## K4U3MoO12 (I4/mmm)
r2SCAN+U results
vib. entropy (50 K): 40 J/(mol K)
vib. entropy (100 K): 154 J/(mol K)
vib. entropy (200 K): 366 J/(mol K)
vib. entropy (298 K): 526 J/(mol K)
vib. entropy (600 K): 846 J/(mol K)
vib. entropy (1000 K): 1092 J/(mol K)

## post-perovskite NaZnF3 (Cmcm)
r2SCAN results
vib. entropy (50 K): 7.5 J/(mol K)
vib. entropy (100 K): 32.5 J/(mol K)
vib. entropy (200 K): 86.0 J/(mol K)
vib. entropy (298 K): 127.5 J/(mol K)
vib. entropy (600 K): 208.5 J/(mol K)
vib. entropy (1000 K): 271.0 J/(mol K)

## HgBeS2 (I-42d)
r2SCAN results
vib. entropy (50 K): 20.4 J/(mol K)
vib. entropy (100 K): 43.6 J/(mol K)
vib. entropy (200 K): 83.6 J/(mol K)
vib. entropy (298 K): 115.2 J/(mol K)
vib. entropy (600 K): 178.4 J/(mol K)
vib. entropy (1000 K): 228.0 J/(mol K)

## LiSrBO3 (P21/c)
r2SCAN results
vib. entropy (50 K): 6.0 J/(mol K)
vib. entropy (100 K): 25.2 J/(mol K)
vib. entropy (200 K): 68.4 J/(mol K)
vib. entropy (298 K): 104.4 J/(mol K)
vib. entropy (600 K): 186.6 J/(mol K)
vib. entropy (1000 K): 256.2 J/(mol K)

## Sr2CuO3 (Immm)
r2SCAN results
vib. entropy (50 K): 7.8 J/(mol K)
vib. entropy (100 K): 36.6 J/(mol K)
vib. entropy (200 K): 97.2 J/(mol K)
vib. entropy (298 K): 145.2 J/(mol K)
vib. entropy (600 K): 241.2 J/(mol K)
vib. entropy (1000 K): 315.6 J/(mol K)

## Au2O(SeO3)2 (Pba2)
r2SCAN+rVV10 results
vib. entropy (50 K): 32 J/(mol K)
vib. entropy (100 K): 81 J/(mol K)
vib. entropy (200 K): 172 J/(mol K)
vib. entropy (298 K): 245 J/(mol K)
vib. entropy (600 K): 407 J/(mol K)
vib. entropy (1000 K): 540 J/(mol K)

## ZrO2 (Pca21)
r2SCAN results
vib. entropy (50 K): 1.8 J/(mol K)
vib. entropy (100 K): 9.6 J/(mol K)
vib. entropy (200 K): 31.2 J/(mol K)
vib. entropy (298 K): 51.3 J/(mol K)
vib. entropy (600 K): 96.0 J/(mol K)
vib. entropy (1000 K): 132.3 J/(mol K)
lab value: ZrO2 (baddeleyite, P21/c): standard entropy = 50.3 J/(mol K) (298 K)

## TaTe4 (P4/ncc)
r2SCAN+rVV10 results
vib. entropy (50 K): 31.5 J/(mol K)
vib. entropy (100 K): 86.5 J/(mol K)
vib. entropy (200 K): 162.0 J/(mol K)
vib. entropy (298 K): 210.0 J/(mol K)
vib. entropy (600 K): 295.5 J/(mol K)
vib. entropy (1000 K): 359.0 J/(mol K)